Calculated properties

crystal & space group & case & method & minimum static SCPH frequency in the supercell at 600 K with a machine-learned potential corrected to r2SCAN [cm^-1] & static frequency of the softest cell-doubling mode at 600 K (SCPH, r2SCAN-corrected potential) [cm^-1] & static frequency of the lowest-lying zone-centre optic mode at 600 K by SCPH with an interatomic potential corrected to the r2SCAN level [cm^-1] & anharmonicity measure σ at 600 K from SCPH with an r2SCAN-corrected potential & vibrational contribution to the free energy at 600 K by SCPH with an interatomic potential corrected to the r2SCAN level [meV/atom] & S_vib (600 K, SCPH, r2SCAN-corrected MLIP) [J/(mol K)] \\
\hline
CdNaSb & Pnma & temperature: 600 & self-consistent phonons (a learned potential corrected by r²SCAN, on DFT's structure as the potential relaxed it when warm) & 24 & 24 & 39 & 0.42 & -230.6 & 185.7 \\